DFT results

crystal	symmetry	functional	states at the Fermi level [per eV per atom]
tetragonal Al3CuY4	P4/mmm	r2SCAN	0.58
ScAlSi2	I-4m2	r2SCAN	0.36
CaCu2Al3	P6/mmm	r2SCAN	0.25
tetragonal Ga2MoTi5	P-4m2	r2SCAN	0.93
hexagonal Ge3Mg6Sr2	P-62m	r2SCAN	0.29
hexagonal CoGa3Ti2	P6_3/mmc	r2SCAN	0.39
tetragonal Ga5RuZr	P4/mmm	r2SCAN	0.33
tetragonal CoFeRh2Ta2Zn2	P-4m2	r2SCAN	0.41